BiCdCaSrAs [Cmc21] | r2SCAN+rVV10 shifted to the HSE06 gap | refractive index at long wavelengths 3.31 | electronic permittivity 11.0 | refractive index at 589 nm 4.00 | birefringence at long wavelengths 0.133 | birefringence at 589 nm 0.516 | onset of direct absorption at 1 per μm 1.14 eV